PBEsol+DMFT gives NiPdAs in P-62m, no. 189 a linear specific heat coefficient γ of 5.544 mJ/(mol K²).
PBEsol+DMFT gives ZnNi3La2Sb4 in P-4m2, no. 115 (-1% uniaxial strain along [110]) a linear specific heat coefficient γ of 10.70 mJ/(mol K²).
PBEsol+DMFT gives dicalcium ruthenate (Ca2RuO4) in Cmce, no. 64 (at 12 GPa) a linear specific heat coefficient γ of 47.390 mJ/(mol K²).
PBEsol+DMFT gives Ni3Pt2 in I4/mmm, no. 139 (on the lattice of Pt2Ag3) a linear specific heat coefficient γ of 53.40 mJ/(mol K²).
PBEsol+DMFT predicts that RbCo2Se2 in I4/mmm has a linear specific heat coefficient γ of 35.020 mJ/(mol K²).
PBEsol+DMFT predicts that Al3Ru2Mg in P4/mmm, no. 123 has a linear specific heat coefficient γ of 3.318 mJ/(mol K²).
PBEsol+DMFT predicts that GaPdRuHf in I-4m2, no. 119 has a linear specific heat coefficient γ of 2.640 mJ/(mol K²).
PBEsol+DMFT predicts that NbZr3C2N2 in Cmmm (on the lattice of HfZr3C2N2) has a linear specific heat coefficient γ of 6.776 mJ/(mol K²).
PBEsol+DMFT gives AlMo3Zr3Ta in R3, no. 146 a linear specific heat coefficient γ of 18.096 mJ/(mol K²).
PBEsol+DMFT predicts that VTaHf2C4 in Cmmm, no. 65 has a linear specific heat coefficient γ of 10.352 mJ/(mol K²).
PBEsol+DMFT predicts that β-molybdenum diboride (MoB2) in R-3m, no. 166 (at 10 GPa) has a linear specific heat coefficient γ of 2.331 mJ/(mol K²). Experimentally, MoB2 (phase not stated) at ambient pressure has a Sommerfeld coefficient of 3.39 mJ/(mol K²).
PBEsol+DMFT gives the (001) surface of Co3Si in Cmcm, no. 63 (7.3 Å film) a linear specific heat coefficient γ of 74.44 mJ/(mol K²).
PBEsol+DMFT gives NbZrO4 in I41md, no. 109 a linear specific heat coefficient γ of 20.268 mJ/(mol K²).
PBEsol+DMFT predicts that PdCoZr4 in P4/mmm, no. 123 has a linear specific heat coefficient γ of 20.250 mJ/(mol K²).
PBEsol+DMFT gives VFeSb in P63/mmc a linear specific heat coefficient γ of 18.486 mJ/(mol K²).
PBEsol+DMFT predicts that MgSnNi2 in Fm-3m has a linear specific heat coefficient γ of 5.192 mJ/(mol K²).
PBEsol+DMFT gives the (101) surface of Nb4NiP in P4/mcc (3.8 Å film) a linear specific heat coefficient γ of 16.734 mJ/(mol K²).
PBEsol+DMFT gives FeCo2Ni in R3m a linear specific heat coefficient γ of 58.08 mJ/(mol K²).
PBEsol+DMFT predicts that V2SSe3 in Pmn21, no. 31 (on the lattice of Sn2SSe3) has a linear specific heat coefficient γ of 117.00 mJ/(mol K²).
PBEsol+DMFT gives the (100) surface of orthorhombic gersdorffite (nickel arsenic sulfide) (NiAsS) (8.4 Å film) a linear specific heat coefficient γ of 5.466 mJ/(mol K²).
PBEsol+DMFT predicts that CuV4Te8 in F-43m, no. 216 has a linear specific heat coefficient γ of 128.76 mJ/(mol K²).
PBEsol+DMFT predicts that TiWZrHfTe8 in C2, no. 5 has a linear specific heat coefficient γ of 19.14 mJ/(mol K²).
PBEsol+DMFT gives epsilon-Ti2N in P42/mnm a linear specific heat coefficient γ of 4.392 mJ/(mol K²).
PBEsol+DMFT gives rock-salt niobium carbide (NbC) (-1.6% biaxial strain in the (110) plane) a linear specific heat coefficient γ of 1.770 mJ/(mol K²). In the lab, unstrained NbC (Fm-3m) shows a Sommerfeld coefficient of 2.6 mJ/(mol K²) (low-temperature specific heat).